trigonal Al<sub>2</sub>Ta<sub>6</sub>O<sub>11</sub> (P-3m1, #164), temperature: 300; Boltzmann equation in r2SCAN; mean lattice thermal conductivity at 300 K by the Boltzmann equation in r2SCAN 24.74 W/(m K); lattice thermal conductivity in its worst direction at 300 K by the Boltzmann equation in r2SCAN 17.90 W/(m K); ratio of the best direction's lattice thermal conductivity to the worst's at 300 K by the Boltzmann equation in r2SCAN 1.57; mean width of the phonons, as a share of their frequency, at 300 K by the Boltzmann equation in r2SCAN 0.82 %; share of the lattice thermal conductivity that is tunnelling between modes at 300 K by the Boltzmann equation in r2SCAN 0.86 %